Calculated properties

Q: What does r²SCAN give for monoclinic LiMgScWN4 in Pc?
A: The ε_inf is 5.81, the wavenumber of the lowest optical phonon at the Γ point is 108 1/cm, the highest optical phonon frequency for q → 0 including the nonanalytic term is 892 1/cm and the mean infrared-active phonon frequency is 399 1/cm.

Q: What does r²SCAN give for CrFe3P4 in Pm?
A: The ħω_p is 1.74 eV, the r.m.s. Fermi speed is 1.88 ×10⁵ m/s, the ρλ is 33.8 ×10⁻¹⁶ Ω m², the minimum plasma energy ħω_p is 1.61 eV, the max. plasma freq. is 1.90 eV and the ρλ product along the best axis is 27.8 ×10⁻¹⁶ Ω m².

Q: What does HSE06 give for Be on B's site next to C on N's site in h-BN in P63/mmc?
A: The E_bind ((Be_B–C_N)^{1+} from Be_B^{0} + C_N^{1+}, positive = bound) is 0.60 eV, the E_bind ((Be_B–C_N)^{0} from Be_B^{0} + C_N^{0}, positive = bound) is 0.40 eV, the E_bind ((Be_B–C_N)^{1-} from Be_B^{1-} + C_N^{0}, positive = bound) is -0.78 eV and the E_bind ((Be_B–C_N)^{2-} from Be_B^{1-} + C_N^{1-}, positive = bound) is -1.84 eV.

Task: estimate the r²SCAN result for Bi-2234 (Sr2Ca3Bi2Cu4O12).
Answer: total DOS at the Fermi energy calculated with SOC 0.11 per eV per atom